DFT results

At the r2SCAN+rVV10 level, InAsSe (Pnma) shows an atomic volume of 26 Å^3/atom.

At the r2SCAN level, Li3NbO3 (C2/m) shows an atomic volume of 10 Å^3/atom.

According to r2SCAN, AlNaTe2 (P-1) has an atomic volume of 33 Å^3/atom.

At the LDA level, VTiC (P4/nmm) shows an atomic volume of 11 Å^3/atom.

At the PET-OMat-S (machine-learned potential) level, InGa3Ba (Fmm2) shows an atomic volume of 25 Å^3/atom.

According to PET-MAD-S 1.6 (machine-learned potential), BiPd6Te2 (I4mm) has an atomic volume of 20 Å^3/atom.

According to r2SCAN, Bi2OF4 (C2/c) has an atomic volume of 14 Å^3/atom.

At the r2SCAN+D3(BJ) level, CAl4Cl6O (R3m) (at 2 GPa) shows an atomic volume of 23 Å^3/atom.

At the r2SCAN level, ZnAuBa (P6_3/mmc) shows an atomic volume of 28 Å^3/atom.

According to r2SCAN, Be2Zn23S24 (P1) has an atomic volume of 19 Å^3/atom.

At the r2SCAN+rVV10 level, LaAgTlCl5 (C2/c) shows an atomic volume of 30 Å^3/atom.

At the r2SCAN level, ScNb4C4 (I4/m) shows an atomic volume of 13 Å^3/atom.